Computed values

compound; symmetry; case; theory; remark; result
BeCdSn2As4; I-42m; -; r2SCAN+rVV10; -; "phonon entropy at 50 K 38.4 J/(mol K); phonon entropy at 100 K 101.6 J/(mol K); phonon entropy at 200 K 201.6 J/(mol K); phonon entropy at 298 K 271.2 J/(mol K); phonon entropy at 600 K 404.0 J/(mol K); phonon entropy at 1000 K 504.8 J/(mol K)"
Ca3Pd2Ge7; Cmmm; -; r²SCAN; -; "E_above_hull 113 meV per atom; atomization energy per atom 3.95 eV atom⁻¹; N(EF) 0.43 per eV per atom; unrenormalized Sommerfeld coefficient γ0 12.2 mJ/(mol K²); density 5.74 g/cc"
Zr4In2CO; P-3m1; -; r²SCAN; -; "E_above_hull 100 meV per atom; atomization energy per atom 5.90 eV atom⁻¹; N(EF) 0.49 per eV per atom; unrenormalized Sommerfeld coefficient γ0 9.28 mJ/(mol K²); density 7.23 g/cc"
TaVSi6C8; Pm; +1.5% uniaxial strain along [100]; PBEsol+DMFT; -; γ 23.47 mJ/(mol K²)
LiSc3Pa3S8; R-3m; -; r²SCAN; -; "E_above_hull 34 meV per atom; atomization energy per atom 5.71 eV atom⁻¹; N(EF) 0.23 per eV per atom; unrenormalized Sommerfeld coefficient γ0 8.2 mJ/(mol K²); density 5.90 g/cc; heat of formation with spin-orbit effects included -1.950 eV atom⁻¹"
YTiCo11; Imm2; -; r²SCAN; -; "E_above_hull 12 meV per atom; atomization energy per atom 4.78 eV atom⁻¹; N(EF) 0.74 per eV per atom; unrenormalized Sommerfeld coefficient γ0 22.6 mJ/(mol K²); density 8.07 g/cc"
Mg2Mn3O8; C2/m; -; r2SCAN+U; -; "phonon entropy at 50 K 5 J/(mol K); phonon entropy at 100 K 27 J/(mol K); phonon entropy at 200 K 101 J/(mol K); phonon entropy at 298 K 181 J/(mol K); phonon entropy at 600 K 367 J/(mol K); phonon entropy at 1000 K 523 J/(mol K)"
Ca2Fe2O7; Imma; -; r2SCAN+U; -; "E_above_hull 135 meV per atom; N(EF) 0.17 per eV per atom; unrenormalized Sommerfeld coefficient γ0 4.3 mJ/(mol K²); density 4.16 g/cc"
MgAu2Ga; P6_3/mmc; -; r²SCAN; -; "E_above_hull 0.0 meV per atom; atomization energy per atom 3.29 eV atom⁻¹; N(EF) 0.21 per eV per atom; unrenormalized Sommerfeld coefficient γ0 2.00 mJ/(mol K²); density 11.2 g/cc; heat of formation with spin-orbit effects included -0.458 eV atom⁻¹"
CeScGe; I4/mmm; -; r²SCAN; -; "atomization energy per atom 4.73 eV atom⁻¹; N(EF) 0.79 per eV per atom; unrenormalized Sommerfeld coefficient γ0 5.61 mJ/(mol K²); density 5.67 g/cc"
amorphous Ti88Nb12 oxide; -; -; r2SCAN+rVV10; a learned potential made the glass; "phonon entropy at room temperature 2.10 k_B per atom; zero-point vibrational energy 74.1 meV per atom"
Y9Mg5Pt4; P4/mmm; -; r²SCAN; -; "E_above_hull 4 meV per atom; atomization energy per atom 4.51 eV atom⁻¹; N(EF) 0.75 per eV per atom; unrenormalized Sommerfeld coefficient γ0 31.9 mJ/(mol K²); density 6.19 g/cc; heat of formation with spin-orbit effects included -0.699 eV atom⁻¹"
Ca6Pt5Ag; Cmmm; -; r²SCAN; -; "E_above_hull 37 meV per atom; atomization energy per atom 4.49 eV atom⁻¹; N(EF) 0.17 per eV per atom; unrenormalized Sommerfeld coefficient γ0 4.8 mJ/(mol K²); density 8.57 g/cc; heat of formation with spin-orbit effects included -0.789 eV atom⁻¹"
VWCrRh9; R3m; -; r²SCAN; -; "E_above_hull 17 meV per atom; atomization energy per atom 5.70 eV atom⁻¹; N(EF) 0.71 per eV per atom; unrenormalized Sommerfeld coefficient γ0 20.2 mJ/(mol K²); density 12.24 g/cc; heat of formation with spin-orbit effects included -0.268 eV atom⁻¹"
LaPdGeN; P4/nmm; -; PBEsol+DMFT; -; γ 3.932 mJ/(mol K²)
Sr2Au2Al; Fdd2; -; r²SCAN; -; "E_above_hull 37 meV per atom; atomization energy per atom 3.51 eV atom⁻¹; N(EF) 0.67 per eV per atom; unrenormalized Sommerfeld coefficient γ0 7.90 mJ/(mol K²); density 7.40 g/cc; heat of formation with spin-orbit effects included -0.716 eV atom⁻¹"
Fe5Pt6Zn; C2/m; -; r²SCAN; -; "E_above_hull 12 meV per atom; atomization energy per atom 5.28 eV atom⁻¹; N(EF) 0.41 per eV per atom; unrenormalized Sommerfeld coefficient γ0 11.5 mJ/(mol K²); density 14.98 g/cc; heat of formation with spin-orbit effects included -0.359 eV atom⁻¹"
Hf5TaVC3; P3m1; at 1.5 GPa; PBEsol+DMFT; -; γ 36.04 mJ/(mol K²)
Ba2Cu(BO3)2; C2/m; -; r²SCAN; -; "Cv (T = 50 K) 45 J/(mol K); Cv (T = 100 K) 99 J/(mol K); Cv (T = 200 K) 157 J/(mol K); Cv (T = 298 K) 190 J/(mol K); Cv (T = 600 K) 240 J/(mol K); Cv (T = 1000 K) 260 J/(mol K)"
Fe4Pd5Au; P4/mmm; -; r²SCAN; -; "E_above_hull 15 meV per atom; atomization energy per atom 4.38 eV atom⁻¹; N(EF) 0.65 per eV per atom; unrenormalized Sommerfeld coefficient γ0 15.2 mJ/(mol K²); density 11.11 g/cc; heat of formation with spin-orbit effects included -0.124 eV atom⁻¹"
Y3Ir2Si; Pnma; -; r²SCAN; -; "E_above_hull 85 meV per atom; atomization energy per atom 6.11 eV atom⁻¹; N(EF) 0.71 per eV per atom; unrenormalized Sommerfeld coefficient γ0 9.96 mJ/(mol K²); density 8.37 g/cc; heat of formation with spin-orbit effects included -0.886 eV atom⁻¹"
UNp3N4; I4/mmm; -; r²SCAN; -; "E_above_hull 3 meV per atom; atomization energy per atom 6.27 eV atom⁻¹; N(EF) 0.66 per eV per atom; unrenormalized Sommerfeld coefficient γ0 12.56 mJ/(mol K²); density 14.02 g/cc; heat of formation with spin-orbit effects included -1.578 eV atom⁻¹"
Ti4CN; P2/m; -; r²SCAN; -; "E_above_hull 42 meV per atom; atomization energy per atom 6.26 eV atom⁻¹; N(EF) 0.71 per eV per atom; unrenormalized Sommerfeld coefficient γ0 10.08 mJ/(mol K²); density 4.71 g/cc"
pyrochlore Pt2In2O7; -; -; r²SCAN; -; "Cv (T = 50 K) 29 J/(mol K); Cv (T = 100 K) 79 J/(mol K); Cv (T = 200 K) 155 J/(mol K); Cv (T = 298 K) 201 J/(mol K); Cv (T = 600 K) 251 J/(mol K); Cv (T = 1000 K) 265 J/(mol K)"